Computed values

## Zn0.125Mg0.875GeP2 (space group I-42d), random alloy
HSE06 results
computed band gap including spin-orbit coupling: 2.10 eV
computed E_g bowing factor: -0.01 eV

## monoclinic Nb2 O8 Zn1 Zr1 (space group C2/c, no. 15)
r2SCAN results
mean atomic volume: 11.2 A^3/atom

## tetragonal Cd1 O6 Sn2 Zn3 (space group P4mm, no. 99)
mTASK results
computed minimum vertical band gap: 1.930 eV

## orthorhombic Ag2 Al1 Y2 (space group Immm, no. 71)
r2SCAN results
unscreened free-carrier plasma energy ħω_p: 4.13 eV
unscreened plasma energy (minimum over polarisation directions): 3.74 eV
lowest plasmon energy ħω_pl: 12.41 eV
localised surface plasmon Q factor (−ε_1/ε_2) for 633 nm light: 0.96
solar absorptance α_s (opaque): 35 %
daylight transmission at 10 nm thickness: 40 %

## AsI3 (space group R-3), at 300 K
r2SCAN+rVV10 results
median group velocity of heat-carrying phonons along the direction of lowest thermal conductivity: 0.83 km s⁻¹
median heat-carrier lifetime in the least thermally conductive direction: 8.2 ps

## orthorhombic Ir1 Ti2 Zn2 (space group Cmmm, no. 65)
r2SCAN results
density of states at the Fermi energy: 0.56 per eV per atom

## monoclinic Ti1 Zn13 (space group C2/m, no. 12)
r2SCAN results
400–700 nm absorption cross section per volume of a sphere in water in the small-particle limit: 9.6 μm²/μm³
700–1350 nm absorption cross section per volume of a sphere in water in the small-particle limit: 3.1 μm²/μm³

## Ca3IrC4 (space group C2/m)
HSE06 results
computed E_gap: 0.00 eV